SrCaSn2O6 (Fm-3m, No. 225) was studied in LDA, where its volume of the unit cell equals 513.3 Å³ and its number of atoms in the cell equals 40. PbGe2Si5 (P3m1, No. 156) was studied in PET-OMat-S (machine-learned potential), where its volume of the unit cell equals 187.1 Å³, its number of formula units Z equals 1 and its volume per atom equals 23.39 Å³.